Computed values

Mg$_8$Pt$_2$Ni in C2/m, #12 / MACE-MPA-0 (machine-learned potential) / shear modulus (Hill average) 25.19 GPa / Young's modulus (Hill average) 65.80 GPa / Poisson's ratio (Hill average) 0.306 / longitudinal speed of sound in a polycrystal 4.163 km/s / transverse speed of sound in a polycrystal 2.202 km/s / elastic Debye temperature 276.1 K
Mn$_2$Fe$_2$PtNi$_3$ in C2/m, #12 / PET-OMat-S (machine-learned potential) / shear modulus (Hill average) 61.34 GPa / Young's modulus (Hill average) 154.9 GPa / highest zone-centre vibration of the computed cell 312.0 cm⁻¹ / Poisson's ratio (Hill average) 0.263 / longitudinal speed of sound in a polycrystal 4.369 km/s / transverse speed of sound in a polycrystal 2.477 km/s
Cs$_5$KH$_4$F$_2$ in C2/m, #12 / HSE06 / shear modulus (Hill average) 8.42 GPa / Young's modulus (Hill average) 20.66 GPa / energy of mixing from K3H2F and Cs3H2F in the Immm structure 11.57 meV/atom / Poisson's ratio (Hill average) 0.227 / longitudinal speed of sound in a polycrystal 2.604 km/s / transverse speed of sound in a polycrystal 1.547 km/s
CuAl$_3$P$_2$Te$_2$ in P$\bar{4}$m2, #115 / MACE-MPA-0 (machine-learned potential) / shear modulus (Hill average) 27.98 GPa / Young's modulus (Hill average) 73.65 GPa / elastic constant C11 109.4 GPa / elastic constant C12 35.37 GPa / elastic constant C13 54.21 GPa / elastic constant C33 93.71 GPa
V$_2$Ti$_4$C$_3$N$_3$ in P3m1, #156 / PET-OMat-S (machine-learned potential) / shear modulus (Hill average) 145.0 GPa / Young's modulus (Hill average) 368.1 GPa / elastic constant C11 480.7 GPa / elastic constant C12 140.1 GPa / elastic constant C13 117.0 GPa / elastic constant C33 709.4 GPa
CO$_2$ in Pa$\bar{3}$, #205 / r²SCAN+rVV10 / shear modulus (Hill average) 6.21 GPa / Young's modulus (Hill average) 16.21 GPa / elastic constant C11 19.45 GPa / elastic constant C12 11.07 GPa / elastic constant C44 8.09 GPa [observed: Young's modulus 13.12 GPa (solid, 80 K)]
Au2GaAlO4 in Pmma / PET-OMAD-S (machine-learned potential) / shear modulus (Hill average) 69.05 GPa / Young's modulus (Hill average) 183.0 GPa / Poisson's ratio (Hill average) 0.325 / longitudinal speed of sound in a polycrystal 5.161 km/s / transverse speed of sound in a polycrystal 2.627 km/s / elastic Debye temperature 388.2 K
MgIn$_2$Se$_2$Te$_2$ in C2, #5 / MACE-MPA-0 (machine-learned potential) / shear modulus (Hill average) 13.59 GPa / Young's modulus (Hill average) 34.77 GPa / Poisson's ratio (Hill average) 0.280 / longitudinal speed of sound in a polycrystal 3.062 km/s / transverse speed of sound in a polycrystal 1.694 km/s / elastic Debye temperature 174.4 K
Tl2Li2SeTe in P4mm / SevenNet-0 (machine-learned potential) / shear modulus (Hill average) 5.01 GPa / Young's modulus (Hill average) 14.18 GPa / elastic constant C11 39.63 GPa / elastic constant C12 16.34 GPa / elastic constant C13 25.77 GPa / elastic constant C33 39.31 GPa
BaTiAs$_2$ in P6$_3$/mmc, #194 / PET-OMat-S (machine-learned potential) / shear modulus (Hill average) 31.96 GPa / Young's modulus (Hill average) 81.57 GPa / elastic constant C11 86.72 GPa / elastic constant C12 39.33 GPa / elastic constant C13 47.17 GPa / elastic constant C33 112.6 GPa
B$_2$AsP in Cm, #8 / PBEsol / shear modulus (Hill average) 145.0 GPa / Young's modulus (Hill average) 331.6 GPa / highest zone-centre vibration of the computed cell 768.1 cm⁻¹ / energy of mixing from BP and BAs in the P63mc structure 15.50 meV/atom / Poisson's ratio (Hill average) 0.144 / Vickers hardness (empirical estimate) 21.89 GPa
Ba$_5$V$_4$O$_{15}$ in P$\bar{3}$m1, #164 / PET-MAD-S 1.6+D3(BJ) (machine-learned potential) / shear modulus (Hill average) 38.50 GPa / Young's modulus (Hill average) 104.0 GPa / elastic constant C11 230.0 GPa / elastic constant C12 87.12 GPa / elastic constant C13 54.93 GPa / elastic constant C33 200.2 GPa
ScBrI$_2$ in C2/m, #12 / PET-OMAD-S+D3(BJ) (machine-learned potential) / shear modulus (Hill average) 15.40 GPa / Young's modulus (Hill average) 38.18 GPa / Poisson's ratio (Hill average) 0.239
Ir4Ni3Ag in P-4m2 / MACE-MPA-0 (machine-learned potential) / shear modulus (Hill average) 102.6 GPa / Young's modulus (Hill average) 269.9 GPa / elastic constant C11 352.5 GPa / elastic constant C12 204.3 GPa / elastic constant C13 186.4 GPa / elastic constant C33 332.6 GPa
Hf$_2$RhCu$_3$ in P4mm, #99 / PET-MAD-S 1.6 (machine-learned potential) / shear modulus (Hill average) 34.84 GPa / Young's modulus (Hill average) 96.48 GPa / elastic constant C11 148.6 GPa / elastic constant C12 138.5 GPa / elastic constant C13 116.3 GPa / elastic constant C33 223.7 GPa
PbCdSe2 in Pmmn / rev-vdW-DF2 / shear modulus (Hill average) 12.12 GPa / Young's modulus (Hill average) 31.52 GPa / Poisson's ratio (Hill average) 0.300
ordered Ta$_{0.25}$Nb$_{0.75}$N in C2/c, #15 / PET-OMat-S (machine-learned potential) / shear modulus (Hill average) 176.4 GPa / Young's modulus (Hill average) 449.2 GPa / highest zone-centre vibration of the computed cell 643.5 cm⁻¹ / energy relative to the Pmm2 order -1.793 meV/atom / Poisson's ratio (Hill average) 0.273 / longitudinal speed of sound in a polycrystal 7.582 km/s
Na6HgSn2 in C2/m / MACE-MPA-0 (machine-learned potential) (remark: doubtful: it relaxed to a cell whose proportions differ from the given one's by over 8%) / shear modulus (Hill average) 7.21 GPa / Young's modulus (Hill average) 19.30 GPa / Poisson's ratio (Hill average) 0.338 / longitudinal speed of sound in a polycrystal 2.877 km/s / transverse speed of sound in a polycrystal 1.422 km/s / elastic Debye temperature 153.3 K